Calculated properties

DFT (r2SCAN) predicts that Sn2MoS2 in P-6m2, #187 has a root-mean-square band velocity at EF of 10.54 10⁵ m/s, a Drude plasma frequency for E ∥ a of 8.03 eV, an ωp (E ∥ b) of 8.03 eV, a plasma frequency along the c axis of 0.79 eV and an in-plane ⟨ωp⟩ (r2SCAN) of 8.03 eV.